DFT results

Calculations on hexagonal ScInSe2 (scandium indium selenide) (space group P6_3/mmc) with r2SCAN yield a conventional cell volume (Z = 2) of 203.1 Å³.

Calculations on trigonal ScCrBr6 (scandium chromium bromide) (space group P-31c) with r²SCAN+U+rVV10 yield a volume of the conventional unit cell (16 atoms) of 455.7 Å³.

With revPBE+D3(BJ), we obtain for cubic calcium selenate (space group F-43m) a cell volume V (24 atoms) of 421.6 Å³ and a volume per atom of 17.57 Å³.

With r2SCAN, we obtain for orthorhombic ZnGa2SnN4 (zinc gallium tin nitride) (space group Cmc2_1) a conventional cell volume of 395.5 Å³ and a number of atoms in the cell of 32.

With r2SCAN, we obtain for orthorhombic UReOs intermetallic (space group Cmcm) a conventional cell volume (24 atoms) of 435.1 Å³.

With r2SCAN, we obtain for orthorhombic LaYGa2O6 (lanthanum yttrium gallium oxide) (space group Pmc2_1) a cell volume (Z = 2) of 229.2 Å³ and a volume per atom of 11.46 Å³.

Calculations on CaPd3O4 (space group Pm-3n) with r2SCAN yield a cell volume V of 191.4 Å³, a number of atoms in the cell of 16 and a volume per atom of 11.96 Å³.

With PBE+D2, we obtain for tetragonal Fe2OSe (space group P4/mmm) (remark: not the ground state) a unit cell volume of 53.55 Å³ and a number of atoms in the cell of 4.